DFT results

| Compound | Symmetry | Case | Functional | Result |
|---|---|---|---|---|
| ScIrPdSn | F-43m | - | HSE06 | calculated band gap 0.00 eV |
| Sr<sub>2</sub>NiHfO<sub>6</sub> | Fm-3m | - | r²SCAN+U | elastic constant (C11) 364 GPa; elastic constant (C12) 88.5 GPa; elastic constant (C44) 100 GPa |
| La<sub>2</sub>GeSe | Pmmn | - | r²SCAN+rVV10 | calculated band gap 0.00 eV |
| PrZn<sub>3</sub>P<sub>3</sub> | P6<sub>3</sub>/mmc | - | r2SCAN | electron mass (in the ab plane) 0.38 m_e; electron mass (along c) 0.68 m_e |
| TlCu(CO<sub>3</sub>)(OH) | P6<sub>3</sub>/m | - | HSE06 | calculated band gap 3.91 eV |
| SrCaCu2F8 | I-4 | at 300 K | r2SCAN | frequency below which heat is carried in 100 nm grains (50%) 55 cm-1; frequency below which heat is carried in 100 nm grains (90%) 192 cm-1 |
| Sn3O4 | P21/c | at 300 K | r²SCAN+rVV10 | median speed (heat carriers along the best direction) 1.9 km/s; median lifetime (heat carriers along the best direction) 30 ps |
| Ga3P2As | C222 | - | r²SCAN+SOC | formation energy -0.50 eV/atom |